Computed values

Compound	Symmetry	Theory	Result
TlGaF6 (thallium gallium fluoride)	No. 148	r2SCAN	cell volume (hexagonal axes, 24 atoms) 318.3 Å³
Cu2F3	R-3c	PBEsol	unit cell volume (hexagonal axes) 344.3 Å³; number of formula units Z 6; volume per atom 11.48 Å³
Ba2SmTaO6 (barium samarium tantalum oxide)	No. 201	r2SCAN	conventional cell volume 626.0 Å³; number of atoms in the cell 40
GeInGaS4	I-4m2	PET-MAD-S 1.6 (machine-learned potential)	volume of the unit cell (14 atoms) 282.3 Å³; volume per atom 20.17 Å³
Tl2PbMgO6 (thallium lead magnesium oxide)	No. 146	r2SCAN	cell volume V (hexagonal axes, Z = 3) 394.2 Å³; volume per atom 13.14 Å³
ordered W0.5Mo0.5N	No. 25	PBE	unit-cell volume 41.20 Å³; number of atoms in the cell 4
Cd3GeTe4	I-42m	r2SCAN+rVV10	unit-cell volume 567.5 Å³; number of formula units Z 2
Cs2Co3CuAs4 (cesium cobalt copper arsenide)	No. 21	r2SCAN	cell volume V 453.8 Å³; number of atoms in the cell 20
BaZnGa2In	I-4m2	PET-MAD-S 1.6 (machine-learned potential)	unit cell volume (Z = 2) 237.0 Å³; volume per atom 23.70 Å³
Hf4PdCu	Cmmm	PBEsol	unit cell volume (Z = 2) 222.4 Å³; volume per atom 18.53 Å³
BaSrTi2O6 (barium strontium titanium oxide)	No. 6	PBEsol	cell volume V 123.0 Å³; number of atoms in the cell 10; volume per atom 12.30 Å³
In2GaNAs2	No. 156	PBE+D3(BJ)	unit-cell volume 134.9 Å³; number of formula units Z 1